Computed values

SrMgRh (I4/mmm) by DFT-r2SCAN → quadrupole coupling size (Mg) 11.3 MHz, highest NQR line (Mg) 3.08 MHz, field gradient Vzz (Rh) -5.26 ×10²¹ V/m², field gradient's asymmetry (Rh) 0.00
Ag5ZnSb (P4/mmm) by DFT-r2SCAN → quadrupole coupling size (Sb) 67.5 MHz, highest NQR line (Sb) 20.2 MHz
HfMnSi (Pnma) by DFT-r2SCAN → quadrupole coupling size (Mn) 12.3 MHz, highest NQR line (Mn) 3.27 MHz, field gradient Vzz (Si) 1.11 ×10²¹ V/m², field gradient's asymmetry (Si) 0.63
ordered Sr0.5Ca0.5S (P4/nmm) by r²SCAN+rVV10 → quadrupole coupling size (Ca) 1.16 MHz, highest NQR line (Ca) 0.248 MHz
Nb2VRu5 (Pbam) by DFT-r2SCAN → quadrupole coupling size (V) 4.18 MHz, highest NQR line (V) 0.868 MHz
NbNiAl (I4mm) by DFT-r2SCAN → quadrupole coupling size (Ni) 6.65 MHz, highest NQR line (Ni) 3.32 MHz, field gradient Vzz (Al) -0.80 ×10²¹ V/m², field gradient's asymmetry (Al) 0.00, quadrupole coupling size (Al) 2.83 MHz, highest NQR line (Al) 0.849 MHz
HfPd2 (I4/mmm) by DFT-r2SCAN → quadrupole coupling size (Pd) 155 MHz, highest NQR line (Pd) 46.6 MHz
MnPO4·H2O (C2/c) by r²SCAN+U → quadrupole coupling size (H) 0.218 MHz, highest NQR line (H) 0.168 MHz, field gradient Vzz (P) -0.90 ×10²¹ V/m², field gradient's asymmetry (P) 0.93
Cs2KPa2O7 (I4/mmm) by DFT-r2SCAN → quadrupole coupling size (K) 0.379 MHz, highest NQR line (K) 0.190 MHz
Sc2Pd2Sn (R-3m) by DFT-r2SCAN → quadrupole coupling size (Pd) 72.6 MHz, highest NQR line (Pd) 21.8 MHz, field gradient Vzz (Sn) -4.93 ×10²¹ V/m², field gradient's asymmetry (Sn) 0.00
La2Pd6GaB (Pmmn) by DFT-r2SCAN → quadrupole coupling size (Ga) 36.9 MHz, highest NQR line (Ga) 18.5 MHz, field gradient Vzz (B) -0.13 ×10²¹ V/m², field gradient's asymmetry (B) 0.63, quadrupole coupling size (B) 0.126 MHz, highest NQR line (B) 0.067 MHz
Zr2Ni4AlSb (P-3m1) by DFT-r2SCAN → quadrupole coupling size (Al) 15.5 MHz, highest NQR line (Al) 4.64 MHz, field gradient Vzz (Sb) 8.34 ×10²¹ V/m², field gradient's asymmetry (Sb) 0.00, quadrupole coupling size (Sb) 110 MHz, highest NQR line (Sb) 32.9 MHz
Ni2Pt5Zn (Pbam) by DFT-r2SCAN → quadrupole coupling size (Zn) 8.22 MHz, highest NQR line (Zn) 2.41 MHz
C10H12CoN2O6S (C2/c) by r²SCAN+rVV10 → quadrupole coupling size (Co) 138 MHz, highest NQR line (Co) 29.1 MHz, field gradient Vzz (S) -0.81 ×10²¹ V/m², field gradient's asymmetry (S) 0.34, quadrupole coupling size (S) 1.35 MHz, highest NQR line (S) 0.689 MHz
MoFe2ZnN (P4/mmm) by DFT-r2SCAN → quadrupole coupling size (N) 1.32 MHz, highest NQR line (N) 0.994 MHz
Na2Cr2SiS6 (C2/m) by DFT-r2SCAN → quadrupole coupling size (Cr) 2.63 MHz, highest NQR line (Cr) 1.39 MHz, field gradient Vzz (Si) -0.94 ×10²¹ V/m², field gradient's asymmetry (Si) 0.12
ordered BaCuSb0.5As0.5 (P-6m2) by r²SCAN+rVV10 → quadrupole coupling size (Sb) 72.7 MHz, highest NQR line (Sb) 21.8 MHz, field gradient Vzz (As) -10.4 ×10²¹ V/m², field gradient's asymmetry (As) 0.00, quadrupole coupling size (As) 78.0 MHz, highest NQR line (As) 39.0 MHz
KCrSnTe3 (P21/m) by r²SCAN+rVV10 → quadrupole coupling size (Cr) 2.23 MHz, highest NQR line (Cr) 1.12 MHz, field gradient Vzz (Sn) -12.3 ×10²¹ V/m², field gradient's asymmetry (Sn) 0.11
Ac2SeS2 (P-3m1) by r²SCAN+rVV10 → quadrupole coupling size (S) 0.767 MHz, highest NQR line (S) 0.384 MHz
La2Rh3PdSn4 (P-4m2) by DFT-r2SCAN → quadrupole coupling size (Pd) 87.5 MHz, highest NQR line (Pd) 26.3 MHz
Li6NpO6 (R-3m) by r²SCAN+U → quadrupole coupling size (O) 1.48 MHz, highest NQR line (O) 0.434 MHz
Sr4NiCoFe2O12 (Cm) by r²SCAN+U → quadrupole coupling size (Co) 107 MHz, highest NQR line (Co) 22.8 MHz
Rb2KHfOF5 (I4mm) by DFT-r2SCAN → quadrupole coupling size (K) 1.65 MHz, highest NQR line (K) 0.823 MHz, field gradient Vzz (Hf) -23.9 ×10²¹ V/m², field gradient's asymmetry (Hf) 0.00, quadrupole coupling size (Hf) 1949 MHz, highest NQR line (Hf) 418 MHz
Tutton salt Rb2Ni(SeO4)2·6H2O by r²SCAN+U → quadrupole coupling size (Ni) 11.4 MHz, highest NQR line (Ni) 5.76 MHz, field gradient Vzz (Se) -1.37 ×10²¹ V/m², field gradient's asymmetry (Se) 0.85